First-principles data

[r2SCAN+rVV10] hexagonal Sc₃Rh₂In₃ [P-62m, No. 189]: unit cell volume (Z = 1) = 156.0 Å³
[DFT (PBE)] monoclinic Nb₄AlN₅ [C2/m, No. 12]: volume of the unit cell = 207.9 Å³, number of atoms in the cell = 20
[DFT (PBEsol)] ε-HfH2 [I4/mmm]: unit-cell volume = 50.61 Å³, number of formula units Z = 2, volume per atom = 8.435 Å³
[SevenNet-0 (machine-learned potential)] monoclinic Mn₄GaAlP₄ [C2/m, No. 12] (remark: doubtful: it relaxed to a cell whose proportions differ from the given one's by over 8%): unit cell volume = 251.3 Å³, number of formula units Z = 2
[PET-MAD-S 1.6 (machine-learned potential)] ZnSiCl6 [P3]: unit-cell volume (Z = 3) = 529.9 Å³
[DFT (PBE)] CoTe [P63/mmc]: cell volume V = 71.07 Å³, number of formula units Z = 2
[r2SCAN+U] triclinic BeFe₂PaO₆ [P1, No. 1]: cell volume V (Z = 1) = 111.7 Å³
[optB86b-vdW] hexagonal ZrCl₃ [P6₃/mcm, No. 193]: volume of the unit cell = 209.9 Å³, number of formula units Z = 2, volume per atom = 26.24 Å³
[r2SCAN+U] CaMnSiO5 [C2/c]: volume of the conventional unit cell (Z = 4) = 347.5 Å³
[DFT (r2SCAN)] B1 AlN: cell volume = 65.84 Å³, number of formula units Z = 4, volume per atom = 8.230 Å³
[DFT (LDA)] hexagonal MoTeSe [P6₃mc, No. 186]: cell volume V = 129.6 Å³, number of formula units Z = 2
[r2SCAN+rVV10] orthorhombic Ag₂SnTe₃ [Cmc2₁, No. 36]: conventional cell volume = 791.3 Å³, number of atoms in the cell = 24, volume per atom = 32.97 Å³
[DFT (PBEsol)] tetragonal Mo₃Pd₂ [I4/mmm, No. 139]: unit cell volume = 148.5 Å³, number of atoms in the cell = 10
[DFT (PBEsol)] rhombohedral Ni₂Cu₃ [R-3m, No. 166]: conventional cell volume (hexagonal axes, 15 atoms) = 162.8 Å³
[r2SCAN+U] triclinic TiNb₂O₅ [P-1, No. 2]: unit-cell volume (32 atoms) = 376.3 Å³
[MACE-MPA-0 (machine-learned potential)] SnO2 [Cc]: cell volume V = 553.6 Å³, number of formula units Z = 8